First-principles data

We ran r²SCAN on orthorhombic Ba₂Ga₂O₅ in Imma, No. 74 (remark: has imaginary modes) and found that its electronic permittivity is 4.25, its refractive index is 2.06, its birefringence is 0.038, its reflectance below the gap is 0.120, its electronic polarisability is 16.1 Å³ per formula unit and its highest polar longitudinal frequency is 874 cm-1.

When trigonal ZnSnTeO₆ in P321, No. 150 is calculated with HSE06, the electronic permittivity is 3.81, the refractive index is 1.95, the birefringence is 0.087, the reflectance below the gap is 0.104 and the electronic polarisability is 12.0 Å³ per formula unit.

We ran r²SCAN on tetragonal Zn₂GeSiN₄ in I4̄, No. 82 and found that its electronic permittivity is 5.17, its ionic permittivity is 4.43, its refractive index is 2.27, its birefringence is 0.009, its reflectance below the gap is 0.151 and its electronic polarisability is 11.9 Å³ per formula unit.

We ran r²SCAN and HSE06 on trigonal Sr₅Ru₄O₁₅ in P3̄c1, No. 165 and found that its electronic permittivity is 6.32, its ionic permittivity is 17.8, its refractive index is 2.51, its birefringence is 0.152, its reflectance below the gap is 0.186 and its electronic polarisability is 45.9 Å³ per formula unit.

When hexagonal BaYZn₃GaO₇ in P6₃mc, No. 186 is calculated with r²SCAN, the electronic permittivity is 3.77, the lowest optical vibration at Γ is -63 cm⁻¹ and the highest vibration at Γ, with the longitudinal shift is 685 cm⁻¹.

When AgCrGeSe3 in Cmcm is calculated with HSE06, the electronic permittivity is 12.0, the refractive index is 3.47, the birefringence is 0.355, the reflectance below the gap is 0.305 and the electronic polarisability is 24.7 Å³ per formula unit.

We ran r²SCAN on Na4GeO4 in P-1 and found that its electronic permittivity is 2.56, its ionic permittivity is 3.74, its refractive index is 1.60, its birefringence is 0.009, its reflectance below the gap is 0.053 and its electronic polarisability is 9.87 Å³ per formula unit.

When Th2S3-type Ti₂O₃ is calculated with HSE06, the electronic permittivity is 10.9, the refractive index is 3.29, the birefringence is 0.994, the reflectance below the gap is 0.285 and the electronic polarisability is 8.45 Å³ per formula unit. In experiments on Ti2O3 (R-3c), the electronic permittivity is 27.7 (along c, IR reflectance oscillator fit).

We ran r²SCAN on monoclinic SrBiCuOSe₂ in P2₁/m, No. 11 and found that its electronic permittivity is 9.10, its ionic permittivity is 19.6, its refractive index is 3.02, its birefringence is 0.950, its reflectance below the gap is 0.252 and its electronic polarisability is 22.9 Å³ per formula unit.

We ran HSE06 on LaSF in P63/mmc and found that its electronic permittivity is 4.93, its refractive index is 2.22, its birefringence is 0.041, its reflectance below the gap is 0.144 and its electronic polarisability is 7.98 Å³ per formula unit. In the lab, LaSF (tetragonal, PbFCl type, P4/nmm) shows a refractive index of 2.06 (least principal value, immersion).

When monoclinic AgInTeSe in Cc, No. 9 is calculated with r²SCAN and r²SCAN+rVV10, the electronic permittivity is 9.18, the ionic permittivity is 2.75, the refractive index is 3.03, the birefringence is 0.067, the reflectance below the gap is 0.254 and the electronic polarisability is 21.2 Å³ per formula unit.

We ran r²SCAN and r²SCAN+rVV10 on monoclinic C₃H₈CaNO₇P in P2₁, No. 4 and found that its electronic permittivity is 2.56, its ionic permittivity is 2.91, its refractive index is 1.60, its birefringence is 0.073, its reflectance below the gap is 0.053 and its electronic polarisability is 15.4 Å³ per formula unit.